Ta₄Co₂C (No. 227); r²SCAN; mean atoms-in-molecules (AIM) basin volume for Ta: 14.6 Å³; mean atoms-in-molecules (AIM) basin volume for Co: 14.4 Å³; mean atoms-in-molecules (AIM) basin volume for C: 11.1 Å³
BaSr₁₁Al₄O₁₆F₄ (No. 89); r²SCAN; mean atoms-in-molecules (AIM) basin volume for Ba: 22.4 Å³; mean atoms-in-molecules (AIM) basin volume for Sr: 15.9 Å³; mean atoms-in-molecules (AIM) basin volume for Al: 3.5 Å³; mean atoms-in-molecules (AIM) basin volume for O: 15.8 Å³; mean atoms-in-molecules (AIM) basin volume for F: 12.8 Å³
EuAgSeF (No. 129); r²SCAN; mean atoms-in-molecules (AIM) basin volume for Ag: 19.1 Å³; mean atoms-in-molecules (AIM) basin volume for Eu: 18.8 Å³; mean atoms-in-molecules (AIM) basin volume for Se: 27.9 Å³; mean atoms-in-molecules (AIM) basin volume for F: 13.2 Å³
Zr₂CoGa₃ (No. 8); r²SCAN; mean atoms-in-molecules (AIM) basin volume for Zr: 15.0 Å³; mean atoms-in-molecules (AIM) basin volume for Co: 16.3 Å³; mean atoms-in-molecules (AIM) basin volume for Ga: 17.8 Å³
CaMg₄Au₂ (No. 136); r²SCAN; mean atoms-in-molecules (AIM) basin volume for Ca: 15.8 Å³; mean atoms-in-molecules (AIM) basin volume for Mg: 9.0 Å³; mean atoms-in-molecules (AIM) basin volume for Au: 50.8 Å³
Mg₂ZrPt (No. 63); r²SCAN; mean atoms-in-molecules (AIM) basin volume for Mg: 7.3 Å³; mean atoms-in-molecules (AIM) basin volume for Zr: 20.6 Å³; mean atoms-in-molecules (AIM) basin volume for Pt: 42.9 Å³
K₂LiUSe₄ (No. 10); r²SCAN+rVV10; mean atoms-in-molecules (AIM) basin volume for K: 21.3 Å³; mean atoms-in-molecules (AIM) basin volume for Li: 4.2 Å³; mean atoms-in-molecules (AIM) basin volume for U: 20.0 Å³; mean atoms-in-molecules (AIM) basin volume for Se: 38.4 Å³
Rb5ScO4 (Pmmn); r²SCAN; mean atoms-in-molecules (AIM) basin volume for Rb: 26.9 Å³; mean atoms-in-molecules (AIM) basin volume for Sc: 10.7 Å³; mean atoms-in-molecules (AIM) basin volume for O: 21.3 Å³
Mg₂Co₃Si (No. 166); r²SCAN; mean atoms-in-molecules (AIM) basin volume for Mg: 5.5 Å³; mean atoms-in-molecules (AIM) basin volume for Co: 16.9 Å³; mean atoms-in-molecules (AIM) basin volume for Si: 17.8 Å³
Na₅Mo₂F₁₃ (No. 12); r²SCAN+U; mean atoms-in-molecules (AIM) basin volume for Na: 8.2 Å³; mean atoms-in-molecules (AIM) basin volume for Mo: 10.5 Å³; mean atoms-in-molecules (AIM) basin volume for F: 14.6 Å³
C₁₂H₁₄N₂O₃ (No. 2); r²SCAN+rVV10; mean atoms-in-molecules (AIM) basin volume for C: 8.7 Å³; mean atoms-in-molecules (AIM) basin volume for H: 6.3 Å³; mean atoms-in-molecules (AIM) basin volume for O: 16.8 Å³; mean atoms-in-molecules (AIM) basin volume for N: 9.2 Å³
Na3Ca2AmO6 (C2/m); r²SCAN; mean atoms-in-molecules (AIM) basin volume for Na: 8.5 Å³; mean atoms-in-molecules (AIM) basin volume for Ca: 11.6 Å³; mean atoms-in-molecules (AIM) basin volume for Am: 14.7 Å³; mean atoms-in-molecules (AIM) basin volume for O: 16.6 Å³
Ag₂BeSnS₄ (No. 121); r²SCAN; mean atoms-in-molecules (AIM) basin volume for Ag: 21.6 Å³; mean atoms-in-molecules (AIM) basin volume for Be: 2.1 Å³; mean atoms-in-molecules (AIM) basin volume for Sn: 18.3 Å³; mean atoms-in-molecules (AIM) basin volume for S: 26.3 Å³
AgCuSb₂Se₄ (No. 5); r²SCAN+rVV10; mean atoms-in-molecules (AIM) basin volume for Ag: 22.1 Å³; mean atoms-in-molecules (AIM) basin volume for Cu: 15.0 Å³; mean atoms-in-molecules (AIM) basin volume for Sb: 23.9 Å³; mean atoms-in-molecules (AIM) basin volume for Se: 27.8 Å³
MnNi₉Sb₂ (No. 123); r²SCAN; mean atoms-in-molecules (AIM) basin volume for Mn: 10.3 Å³; mean atoms-in-molecules (AIM) basin volume for Ni: 11.5 Å³; mean atoms-in-molecules (AIM) basin volume for Sb: 16.1 Å³
Hf₃Zr₇ (No. 71); r²SCAN; mean atoms-in-molecules (AIM) basin volume for Hf: 27.0 Å³; mean atoms-in-molecules (AIM) basin volume for Zr: 21.3 Å³